Computed values

* antifluorite Li₂O, (311) slab, 9.7 Å film: HSE06 VBM depth below vacuum 5.1 eV
* Cu2HgSiSeTe3 in Cm, (010) surface, 8.5 Å film: r2SCAN+SOC (remark: doubtful: the cells may differ in a second way, such as a distortion that only some of them made, so their differences needn't come from the stated change) VBM depth below vacuum 5.4 eV
* rhombohedral V₂Sr₂BaO₈ in #166, (101̄1) slab, a half layer of Ba termination above Sr, from the bulk band edges: r2SCAN VBM depth below vacuum 5.0 eV
* half-Heusler PtYSb, (311) slab, a half layer of Y termination above Pt, from the bulk band edges: r2SCAN VBM depth below vacuum 3.5 eV
* NaFeF3 in Cmcm, (011) surface, ending in F over F and F, from the bulk band edges: r2SCAN+U VBM depth below vacuum 5.9 eV
* orthorhombic AuRbSe in #63, (100) slab, AuRbSe termination above AuRbSe, from the bulk band edges: r2SCAN+rVV10 VBM depth below vacuum 4.5 eV
* monoclinic CsTeSe₃ in #14, (102̄) slab: r2SCAN+rVV10 VBM depth below vacuum 3.5 eV
* cubic TiSr₆O₈ in #225, (100) slab, Sr₂TiO₄ termination above O, from the bulk band edges: r2SCAN VBM depth below vacuum 4.4 eV